Simulation summary

crystal & space group & theory & result \\
\hline
Ti$_{3}$Bi & P6$_{3}$/mmc, hexagonal & DFT-r2SCAN & cell volume V 148.1 Å³; number of formula units Z 2; volume per atom 18.52 Å³ \\
ordered Ga$_{0.5}$Al$_{1.5}$NP & P3m1, trigonal & r2SCAN+SOC & volume of the conventional unit cell (8 atoms) 122.6 Å³ \\
orthorhombic SrCuO$_{2}$ & - & r2SCAN+U+rVV10 & unit-cell volume (Z = 4) 225.1 Å³ \\
AgTaS$_{2}$ & P6$_{3}$/mmc, hexagonal & r2SCAN+rVV10 & unit cell volume (8 atoms) 149.1 Å³ \\
Fr2CsAuF6 & Fm-3m & PET-MAD-S 1.6 (machine-learned potential) & volume of the unit cell (Z = 4) 927.3 Å³ \\
Hf$_{3}$TiO$_{8}$ & I$\bar{4}$2m, tetragonal & DFT-PBE & cell volume 261.9 Å³; number of formula units Z 2 \\
AuBr$_{3}$ (gold tribromide) & R$\bar{3}$m, rhombohedral & DFT-r2SCAN & volume of the unit cell (hexagonal axes, Z = 3) 366.1 Å³ \\
cubic argentous oxide & Pn$\bar{3}$m, cubic & SevenNet-l3i5 (machine-learned potential) & volume of the conventional unit cell 113.6 Å³; number of formula units Z 2 \\
Li$_{3}$SbS$_{4}$ (lithium thioantimonate) & I$\bar{4}$2m, tetragonal & DFT-PBEsol & unit-cell volume 342.0 Å³; number of atoms in the cell 16 \\
NbIrSi & Pnma, orthorhombic & DFT-PBEsol & volume of the conventional unit cell (12 atoms) 175.5 Å³ \\
ordered Cu$_{2}$ZnSi$_{0.5}$Ge$_{0.5}$O$_{2}$Te$_{2}$ & Amm2, orthorhombic & DFT-r2SCAN & unit cell volume 574.9 Å³; number of atoms in the cell 32; volume per atom 17.96 Å³ \\
Y$_{4}$Fe$_{2}$InGe$_{4}$ & C2/m, monoclinic & DFT-r2SCAN & cell volume V (Z = 2) 449.2 Å³; volume per atom 20.42 Å³ \\